monoclinic Y₆Ge₂Te₃S (space group C2/m, #12) was studied in r²SCAN+rVV10, where its lightness (L*) equals 64, its a* coordinate in CIELAB color space equals 3, its CIELAB b* equals 3 and its chroma in the CIE L*a*b* colour space equals 5. Within DFT (r2SCAN), NbCuGe (space group P4/nmm) is found to have a lightness (L*) of 76, an a* coordinate in CIELAB color space of 2, a CIELAB b* of -1 and a chroma in the CIE L*a*b* colour space of 2. Within DFT (r2SCAN), rhombohedral La-Mg-Ag compound LaMg₆Ag (space group R-3m, #166) is found to have a lightness (L*) of 90, an a* coordinate in CIELAB color space of -4, a CIELAB b* of 6 and a chroma in the CIE L*a*b* colour space of 7. Within DFT (r2SCAN), LaAu4In5 (space group C2/m) is found to have a lightness (L*) of 84, an a* coordinate in CIELAB color space of 1, a CIELAB b* of 2 and a chroma in the CIE L*a*b* colour space of 2.